Simulation summary

Ta₂EuO₆ [P4/mmm]; r2SCAN; unit-cell volume 123.0 Å³; number of atoms in the cell 9; volume per atom 13.67 Å³
InZnCe [P6₃/mmc]; r2SCAN; unit-cell volume (6 atoms) 149.3 Å³; volume per atom 24.88 Å³